Simulation summary

Calculations on YPdZnGa2 (I-4m2) with MACE-MPA-0 (machine-learned potential) yield a unit cell volume (Z = 2) of 185.8 Å³ and a volume per atom of 18.58 Å³.
With GGA-PBEsol, we obtain for CuGaF4 (R-3m) a unit cell volume (hexagonal axes) of 194.7 Å³, a number of atoms in the cell of 18 and a volume per atom of 10.82 Å³.
With r2SCAN+rVV10, we obtain for ZnAlAsSe (R3m) a unit-cell volume (hexagonal axes) of 542.2 Å³ and a number of formula units Z of 6.
Calculations on Ag2Cu2Sn (I4mm) with r2SCAN-L yield a unit cell volume (10 atoms) of 168.8 Å³.
With PET-OMat-S (machine-learned potential), we obtain for Ta2Nb2CN3 (P4/mmm) a conventional cell volume of 88.18 Å³ and a number of atoms in the cell of 8.
Calculations on Nb4C3 (R3m) with PET-OMat-S (machine-learned potential) yield a volume of the conventional unit cell (hexagonal axes) of 266.6 Å³, a number of atoms in the cell of 21 and a volume per atom of 12.69 Å³.
Calculations on Mo3Ru (Pm-3n) with MACE-MPA-0 (machine-learned potential) yield a volume of the conventional unit cell of 120.8 Å³, a number of formula units Z of 2 and a volume per atom of 15.10 Å³.
With r²SCAN, we obtain for La4Pt3Au (Pmm2) a unit-cell volume (8 atoms) of 207.0 Å³.